Calculated properties

| Compound | Symmetry | System | Functional | Result |
|---|---|---|---|---|
| Au1 V5 | No. 65 | Pd dopant on an Au site (Pd_Au), 1 in 4 | r2SCAN+SOC | substitution energy -0.2 eV |
| Sc2SnO5 | C2/c | - | r2SCAN meta-GGA | magnetization M 0.0 μB/atom |
| Lu2 O4 Zn1 | No. 12 | electrons in the conduction band | r2SCAN + spin-orbit coupling | Seebeck coefficient at 900 K and a carrier concentration of 1e+18 cm⁻³ -552 μV K⁻¹; Seebeck coefficient at 900 K and a carrier concentration of 1e+19 cm⁻³ -355 μV K⁻¹; Seebeck coefficient at 900 K and a carrier concentration of 1e+20 cm⁻³ -170 μV K⁻¹ |
| B1 La1 O6 W1 | No. 4 | - | r2SCAN meta-GGA | volume 13 A^3/atom |